{"formula": "tetragonal La2Hf2O5Se2", "sg": "I4/mmm, #139", "xc": "r²SCAN", "mean longitudinal polar phonon [meV]": 55}
{"formula": "B1 ZnO", "xc": "r²SCAN", "mean longitudinal polar phonon [meV]": 67}
{"formula": "orthorhombic InTaO4", "sg": "Pnc2, #30", "xc": "r²SCAN", "mean longitudinal polar phonon [meV]": 75}
{"formula": "orthorhombic Ag2BiO3", "sg": "Pnn2, #34", "xc": "r²SCAN", "mean longitudinal polar phonon [meV]": 37}
{"formula": "rhombohedral BaNb2O3(PO4)2", "sg": "R-3c, #167", "xc": "r²SCAN", "mean longitudinal polar phonon [meV]": 70}
{"formula": "orthorhombic BaSr2MoN4", "sg": "Pmn21, #31", "xc": "r²SCAN", "mean longitudinal polar phonon [meV]": 49}
{"formula": "tetragonal K2Ga3", "sg": "I4/mmm, #139", "xc": "r²SCAN", "mean longitudinal polar phonon [meV]": 13}
{"formula": "orthorhombic Y2InSbO7", "sg": "Imma, #74", "xc": "r²SCAN", "mean longitudinal polar phonon [meV]": 60}